DFT results

| crystal | space group | theory | result |
|---|---|---|---|
| Ba2Zn2P2O | C2/m | DFT-r2SCAN | rms displacement at 298 K (P, a) 0.092 Å; rms displacement at 298 K (P, b) 0.084 Å; rms displacement at 298 K (P, c) 0.093 Å; rms displacement at 298 K (O, a) 0.084 Å; rms displacement at 298 K (O, b) 0.109 Å; rms displacement at 298 K (O, c) 0.109 Å |
| FeInF6 | P-31c | r2SCAN+U | rms displacement at 298 K (Fe, c) 0.079 Å; rms displacement at 298 K (Fe, perpendicular to c) 0.089 Å; rms displacement at 298 K (In, c) 0.077 Å; rms displacement at 298 K (In, perpendicular to c) 0.090 Å; rms displacement at 298 K (F, c) 0.119 Å; rms displacement at 298 K (F, perpendicular to c) 0.117 Å |
| LiMnO2 | Pmmn | r2SCAN+U | rms displacement at 298 K (O, a) 0.066 Å; rms displacement at 298 K (O, b) 0.103 Å; rms displacement at 298 K (O, c) 0.069 Å |
| Al2CO | Pna2_1 | DFT-r2SCAN | rms displacement at 298 K (O, a) 0.069 Å; rms displacement at 298 K (O, b) 0.064 Å; rms displacement at 298 K (O, c) 0.064 Å |
| NiSi2P3 | Imm2 | DFT-r2SCAN | rms displacement at 298 K (P, a) 0.077 Å; rms displacement at 298 K (P, b) 0.076 Å; rms displacement at 298 K (P, c) 0.078 Å |
| ZnSb2F12 | P-1 | r2SCAN+rVV10 | rms displacement at 298 K (F, a) 0.129 Å; rms displacement at 298 K (F, b) 0.128 Å; rms displacement at 298 K (F, c) 0.133 Å |
| AgScP2S6 | P-31c | r2SCAN+rVV10 | rms displacement at 298 K (Ag, c) 0.317 Å; rms displacement at 298 K (Ag, perpendicular to c) 0.198 Å; rms displacement at 298 K (Sc, c) 0.126 Å; rms displacement at 298 K (Sc, perpendicular to c) 0.097 Å; rms displacement at 298 K (P, c) 0.109 Å; rms displacement at 298 K (P, perpendicular to c) 0.094 Å |
| Ba3GdRu2O9 | P63/mmc | DFT-r2SCAN | rms displacement at 298 K (Ba, c) 0.108 Å; rms displacement at 298 K (Ba, perpendicular to c) 0.090 Å; rms displacement at 298 K (Gd, c) 0.060 Å; rms displacement at 298 K (Gd, perpendicular to c) 0.065 Å; rms displacement at 298 K (Ru, c) 0.059 Å; rms displacement at 298 K (Ru, perpendicular to c) 0.060 Å |
| ScCr2VO6 | R3 | r2SCAN+U | rms displacement at 298 K (O, c) 0.070 Å; rms displacement at 298 K (O, perpendicular to c) 0.066 Å |
| Sr3Y2UP6 | C2/m | r2SCAN+rVV10 | rms displacement at 298 K (Sr, a) 0.088 Å; rms displacement at 298 K (Sr, b) 0.087 Å; rms displacement at 298 K (Sr, c) 0.085 Å; rms displacement at 298 K (Y, a) 0.076 Å; rms displacement at 298 K (Y, b) 0.076 Å; rms displacement at 298 K (Y, c) 0.080 Å |
| Ba5Te4Se | Immm | r2SCAN+rVV10 | rms displacement at 298 K (Ba, a) 0.110 Å; rms displacement at 298 K (Ba, b) 0.115 Å; rms displacement at 298 K (Ba, c) 0.111 Å; rms displacement at 298 K (Te, a) 0.112 Å; rms displacement at 298 K (Te, b) 0.111 Å; rms displacement at 298 K (Te, c) 0.111 Å |
| InNbO4 | P2/c | DFT-r2SCAN | rms displacement at 298 K (O, a) 0.079 Å; rms displacement at 298 K (O, b) 0.080 Å; rms displacement at 298 K (O, c) 0.078 Å |
| CaAg2V4O12 | P4/nbm | DFT-r2SCAN | rms displacement at 298 K (O, c) 0.112 Å; rms displacement at 298 K (O, perpendicular to c) 0.114 Å |
| HfZrS4 | C2/m | r2SCAN+rVV10 | rms displacement at 298 K (S, a) 0.096 Å; rms displacement at 298 K (S, b) 0.085 Å; rms displacement at 298 K (S, c) 0.093 Å |
| ordered BaSe1.5S0.5 | P1 | r2SCAN+rVV10 | rms displacement at 298 K (S, a) 0.141 Å; rms displacement at 298 K (S, b) 0.129 Å; rms displacement at 298 K (S, c) 0.137 Å |
| ZnScCrS4 | Imma | DFT-r2SCAN | rms displacement at 298 K (Cr, a) 0.079 Å; rms displacement at 298 K (Cr, b) 0.076 Å; rms displacement at 298 K (Cr, c) 0.078 Å; rms displacement at 298 K (S, a) 0.085 Å; rms displacement at 298 K (S, b) 0.081 Å; rms displacement at 298 K (S, c) 0.084 Å |
| K2CuNbS4 | Fddd | r2SCAN+rVV10 | rms displacement at 298 K (Nb, a) 0.090 Å; rms displacement at 298 K (Nb, b) 0.116 Å; rms displacement at 298 K (Nb, c) 0.118 Å; rms displacement at 298 K (S, a) 0.124 Å; rms displacement at 298 K (S, b) 0.152 Å; rms displacement at 298 K (S, c) 0.152 Å |
| Al2O3 | C2/m | DFT-r2SCAN | rms displacement at 298 K (Al, a) 0.073 Å; rms displacement at 298 K (Al, b) 0.061 Å; rms displacement at 298 K (Al, c) 0.073 Å; rms displacement at 298 K (O, a) 0.079 Å; rms displacement at 298 K (O, b) 0.076 Å; rms displacement at 298 K (O, c) 0.077 Å |
| Mg14MnVO16 | P4/mmm | r2SCAN+U | rms displacement at 298 K (O, c) 0.064 Å; rms displacement at 298 K (O, perpendicular to c) 0.064 Å |
| CaI2 | P-3m1 | r2SCAN+rVV10 | rms displacement at 298 K (Ca, c) 0.182 Å; rms displacement at 298 K (Ca, perpendicular to c) 0.136 Å; rms displacement at 298 K (I, c) 0.154 Å; rms displacement at 298 K (I, perpendicular to c) 0.153 Å |
| MgAlCrO4 | Imma | r2SCAN+U | rms displacement at 298 K (Mg, a) 0.065 Å; rms displacement at 298 K (Mg, b) 0.067 Å; rms displacement at 298 K (Mg, c) 0.064 Å; rms displacement at 298 K (Al, a) 0.057 Å; rms displacement at 298 K (Al, b) 0.062 Å; rms displacement at 298 K (Al, c) 0.058 Å |
| TiSn7O16 | Immm | DFT-r2SCAN | rms displacement at 298 K (Ti, a) 0.065 Å; rms displacement at 298 K (Ti, b) 0.071 Å; rms displacement at 298 K (Ti, c) 0.056 Å; rms displacement at 298 K (Sn, a) 0.057 Å; rms displacement at 298 K (Sn, b) 0.058 Å; rms displacement at 298 K (Sn, c) 0.048 Å |
| kurgantaite (SrCaB5O9Cl·H2O) | - | DFT-r2SCAN | rms displacement at 298 K (H, a) 0.172 Å; rms displacement at 298 K (H, b) 0.191 Å; rms displacement at 298 K (H, c) 0.172 Å; rms displacement at 298 K (B, a) 0.065 Å; rms displacement at 298 K (B, b) 0.076 Å; rms displacement at 298 K (B, c) 0.076 Å |
| SnIrS | P21/c | DFT-r2SCAN | rms displacement at 298 K (S, a) 0.070 Å; rms displacement at 298 K (S, b) 0.068 Å; rms displacement at 298 K (S, c) 0.070 Å |